r2SCAN+D3(BJ) gives C7H3F2Sb (P21/m) a formation energy from the elements of -0.2 eV atom⁻¹.
DFT (PBEsol) gives La3Y3Bi3TeSe2 (Cm) a N(E) within ~0.4 eV of EF of 0.463 states/eV per atom, a shear modulus (VRH average) of 33.79 GPa, a Young's modulus E in the Hill approximation of 86.27 GPa, a highest phonon frequency at q = 0 for the cell used in the calculation of 170.1 cm-1, an enthalpy of mixing ΔH_mix from the R3m end members LaYBiTe and LaYBiSe of 7.096 meV per atom and a Hill-averaged Poisson ratio of 0.276.
r2SCAN meta-GGA predicts that CsIO3 (R3m) (T = 300 K) has a wavenumber below which vibrational modes carry 50% of the heat current of 42 cm-1 and a wavenumber below which vibrational modes carry 90% of the heat current of 142 cm-1.
r2SCAN+rVV10 gives ordered Cs0.4Li0.6I (C2/m) a C11 of 22.5 GPa, a C12 of 12.8 GPa, a C13 of 10.1 GPa, a C22 of 22.1 GPa, a C23 of 7.8 GPa and a C33 of 22.8 GPa.
r2SCAN meta-GGA predicts that Li2PuN2 (P-3m1) has a reflectance dip wavelength of 480 nm and a reflectivity at the bottom of the spectral dip of 20 %.
r2SCAN meta-GGA gives NbVCAs (P-3m1) a real part of the dielectric function at 633 nm of -1.8 and an imaginary part of the dielectric constant at a wavelength of 633 nm of 21.
r2SCAN meta-GGA predicts that RbKBeH4 (Cmcm) has a c-axis hole effective mass of 1.1 m₀, an effective hole mass parallel to a of 2.0 m₀ and a hole effective mass along the b axis of 3.2 m₀.
r2SCAN meta-GGA predicts that Sr3RhCmO6 (R-3c) has a convex hull distance ΔE_hull of 0.0 meV per atom, an atomization energy per atom of 5.60 eV atom⁻¹, a ρ of 7.36 g/cc, a net magnetisation of 0.00 μB per formula unit and a ΔEf with SOC of -2.717 eV atom⁻¹.
DFT (PBEsol) predicts that CdSn2Se2Te (P3m1) (biaxially strained by -1.5% in the (0001) plane) has a softest optical mode frequency at q = 0 (negative if unstable) of 59.87 cm-1.
r2SCAN meta-GGA predicts that KTe (Pbam) (biaxially strained by -0.8% in the (001) plane) has a softest optical mode frequency at q = 0 (negative if unstable) of 28.07 cm-1.
CHGNet 0.3.0 (machine-learned potential) predicts that Mn2CoGe (F-43m) (uniaxial strain ∥ [001]: -1.5%) has a softest optical mode frequency at q = 0 (negative if unstable) of -50.67 cm-1.
r2SCAN+rVV10 gives orthorhombic YScO3(110) on rhombohedral TeO3(01-12) a work of interfacial separation of 2.72 J/m2, a minimum atom–atom distance between film and substrate of 1.90 Å and a dipole potential step across the interface of -5.19 eV.
r2SCAN meta-GGA predicts that a shandite-type Ni3Sn2S2(01-12) slab (outermost layer S, subsurface 2 Ni) has an E_vac − EF of 5.3 eV.
r2SCAN+rVV10 shifted to the HSE06 gap predicts that Ba2SrCa3Te6 (C2/m) has a long-wavelength refractive index of 2.39, a high-frequency dielectric constant of 5.73, a refractive index at 589 nm of 2.59, a long-wavelength birefringence of 0.013, a Δn at 589 nm of 0.023 and a direct absorption onset at α = 1 μm⁻¹ of 2.98 eV.
r2SCAN meta-GGA gives Ni5Pt3 (P4/mmm) a density of states at the Fermi level of 1.10 per eV per atom.
DFT-LDA predicts that Cu2Te (Cmcm) (+2% biaxial strain in the (010) plane) has a N(E) within ~0.2 eV of EF of 0.412 states/eV per atom.